Computed values

ZnSO4 (No. 62), mobile holes (h⁺)
functional: HSE06 + SOC
thermoelectric power at 600 K and a carrier density of 1e+18 cm⁻³: 766 μV/K
thermoelectric power at 600 K and a carrier density of 1e+19 cm⁻³: 568 μV/K
thermoelectric power at 600 K and a carrier density of 1e+20 cm⁻³: 370 μV/K
thermoelectric power at 600 K and a carrier density of 1e+21 cm⁻³: 178 μV/K

Zr3Pd4Bi2Sb2 (No. 121), conduction electrons
functional: HSE06 + SOC
thermoelectric power at 600 K and a carrier density of 1e+18 cm⁻³: -454 μV/K
thermoelectric power at 600 K and a carrier density of 1e+19 cm⁻³: -289 μV/K
thermoelectric power at 600 K and a carrier density of 1e+20 cm⁻³: -162 μV/K
thermoelectric power at 600 K and a carrier density of 1e+21 cm⁻³: -95 μV/K

Ga2GeO4 (No. 40), mobile holes (h⁺)
functional: r²SCAN + SOC
thermoelectric power at 600 K and a carrier density of 1e+18 cm⁻³: 776 μV/K
thermoelectric power at 600 K and a carrier density of 1e+19 cm⁻³: 578 μV/K
thermoelectric power at 600 K and a carrier density of 1e+20 cm⁻³: 380 μV/K
thermoelectric power at 600 K and a carrier density of 1e+21 cm⁻³: 184 μV/K

LiLa2NbO6 (No. 14), conduction electrons
functional: r²SCAN + SOC
thermoelectric power at 600 K and a carrier density of 1e+18 cm⁻³: -740 μV/K
thermoelectric power at 600 K and a carrier density of 1e+19 cm⁻³: -542 μV/K
thermoelectric power at 600 K and a carrier density of 1e+20 cm⁻³: -346 μV/K
thermoelectric power at 600 K and a carrier density of 1e+21 cm⁻³: -165 μV/K

Ge3As2Te6 (No. 160), conduction electrons
functional: r²SCAN + SOC
remark: The undoped crystal's own electrons and holes change the coefficient by 10 μV/K or more up to 10²⁰ per cm³ at 300 K, up to 10²⁰ at 600 K and up to 10²¹ at 900 K, and the second set's often at heavier doping and lower temperature too. Those values, of which some even have their sign reversed, hang on the overlap, and on giving electrons and holes the same relaxation time. r2SCAN can close a real gap. HSE06 gives these bands no gap
thermoelectric power at 600 K and a carrier density of 1e+18 cm⁻³: 36 μV/K
thermoelectric power at 600 K and a carrier density of 1e+19 cm⁻³: 34 μV/K

Zn4TeSe2S (No. 121), conduction electrons
functional: HSE06 + SOC
thermoelectric power at 600 K and a carrier density of 1e+18 cm⁻³: -340 μV/K
thermoelectric power at 600 K and a carrier density of 1e+19 cm⁻³: -158 μV/K
thermoelectric power at 600 K and a carrier density of 1e+20 cm⁻³: -47 μV/K

SrSnP (No. 129), conduction electrons
functional: HSE06 + SOC
thermoelectric power at 600 K and a carrier density of 1e+20 cm⁻³: -4 μV/K
thermoelectric power at 600 K and a carrier density of 1e+21 cm⁻³: -3 μV/K

Ba2SrCaSe4 (No. 10), mobile holes (h⁺)
functional: HSE06 + SOC
thermoelectric power at 600 K and a carrier density of 1e+18 cm⁻³: 600 μV/K
thermoelectric power at 600 K and a carrier density of 1e+19 cm⁻³: 403 μV/K
thermoelectric power at 600 K and a carrier density of 1e+20 cm⁻³: 217 μV/K
thermoelectric power at 600 K and a carrier density of 1e+21 cm⁻³: 82 μV/K